First-principles data

crystal	space group	theory	mean Bader charge (Ag) [e]	mean Bader charge (V) [e]	mean Bader charge (Br) [e]
trigonal AgV2Br6	P-31m, #162	r2SCAN+U+rVV10	0.58	1.50	-0.60